formula & symmetry & case & theory & remark & formation energy [eV per atom] \\
\hline
Cs2RuCl6 & Fm-3m & - & r2SCAN+rVV10 & - & -1.62 \\
Na$_2$CuPO$_4$ & Pc, monoclinic & - & r²SCAN & - & -1.98 \\
potassium lithium zirconium phosphide (KLi$_2$ZrP$_2$) & P-3m1, trigonal & - & r2SCAN+rVV10 & - & -0.82 \\
thallium bismuth cadmium telluride (TlBiCd$_3$Te$_5$) & R3m, rhombohedral & - & r2SCAN+rVV10 & - & -0.41 \\
ZrTi4Zn2 & I4/mmm & - & r²SCAN & - & -0.14 \\
SrMg2As2 & P-3m1 & - & GGA-PBEsol & - & -0.96 \\
La$_3$ZnAg$_2$ intermetallic & P-3m1, trigonal & - & GGA-PBE & doubtful: it includes the strain energy of another functional's geometry & -0.23 \\
NiAs-type SnCu & - & - & LDA & doubtful: it includes the strain energy of another functional's geometry & -0.05 \\
NbReO6 & P4mm & - & r2SCAN+rVV10 & - & -2.19 \\
LuCuTeSe & P3m1, trigonal & - & r²SCAN & - & -1.16 \\
Os2AgAu2Al3 & P4mm & - & r²SCAN & - & -0.34 \\
HgTlBi intermetallic & P3m1, trigonal & - & GGA-PBEsol & - & 0.03 \\
B$_8$P$_7$N & P3m1, trigonal & - & GGA-PBEsol & - & -0.38 \\
magnesium beryllium chloride (MgBe$_2$Cl$_6$) & C2/c, monoclinic & - & r2SCAN+rVV10 & - & -1.84 \\
ordered Mg$_{0.5}$Zn$_{0.5}$O & R-3m, rhombohedral & - & PW91 & doubtful: it includes the strain energy of another functional's geometry & -2.04 \\
tantalum dioxyfluoride & Pmma, orthorhombic & - & r2SCAN+rVV10 & - & -3.26 \\
NaPo$_6$Te$_2$ & P-3m1, trigonal & - & r²SCAN & - & -0.12 \\
VCrBC & Cmcm & - & r²SCAN & - & -0.53 \\
Lu$_2$HfRe$_5$Al intermetallic & R-3m, rhombohedral & - & r²SCAN & - & -0.41 \\
ThRe2B2C & Immm & no spin & r²SCAN & - & -0.33 \\
Mn$_8$Co$_3$Ni$_3$Cu$_2$ intermetallic & Pm-3m, cubic & - & r²SCAN & - & -0.19 \\
cesium potassium gallium fluoride (Cs$_2$KGaF$_6$) & Fm-3m, cubic & - & r²SCAN & - & -3.09 \\
VRh intermetallic & Pm-3m, cubic & - & r²SCAN & - & -0.30 \\
CsAgPdBr6 & F-43m & - & r2SCAN+rVV10 & - & -0.68 \\